{"formula": "C17H15NO4", "sg": "No. 1", "xc": "HSE06+D3(BJ)", "calculated minimum direct band gap [eV]": 3.380}
{"formula": "cadmium telluride (CdTe)", "case": "V_Cd–Br_Te pair", "xc": "HSE06", "pair binding energy for EF at the VBM (energy released on pairing) [eV]": 0.54, "pair binding energy for EF at midgap (energy released on pairing) [eV]": 1.00, "pair binding energy for EF at the CBM (energy released on pairing) [eV]": 1.00, "pair binding energy for neutral pair from neutral constituents (energy released on pairing) [eV]": 1.61}
{"formula": "C17H14CuN3S", "sg": "No. 2", "xc": "r2SCAN+rVV10", "absolute value of eQV_zz/h at the sulfur nucleus [MHz]": 35.6, "highest S NQR frequency [MHz]": 17.9}
{"formula": "Pr3AsS5Cl2", "sg": "Cc", "case": "at 600 K", "xc": "r2SCAN", "cubic-to-harmonic force ratio in percent at classical thermal displacements": 25, "percentage share of four-phonon interactions in the scattering of heat-conducting phonons": 23, "coherences' conductivity κC as a percentage of total lattice thermal conductivity": 41}
{"formula": "Ca2AuPd", "sg": "No. 123", "xc": "rev-vdW-DF2", "ΔHf [eV/atom]": -0.73}
{"formula": "Hf2Co5B4", "sg": "Fmmm", "xc": "r2SCAN", "PDOS(EF) of hafnium 5d orbitals per eV per atom of Hf": 0.60, "PDOS(EF) of cobalt 3d orbitals per eV per atom of Co": 0.55, "PDOS(EF) of boron 2p orbitals per eV per atom of B": 0.16}
{"formula": "PbBe2(PO4)2", "sg": "P21/c", "xc": "r2SCAN", "mean Pb Bader volume [Å3]": 21.9, "mean Be Bader volume [Å3]": 1.4, "mean P Bader volume [Å3]": 2.7, "mean O Bader volume [Å3]": 15.5}
{"formula": "rock-salt zinc oxide", "sg": "No. 225", "xc": "HSE06", "calculated minimum direct band gap [eV]": 3.96, "measured": "ZnO (adamantine, P63mc): band gap = 3.3 eV (300 K)"}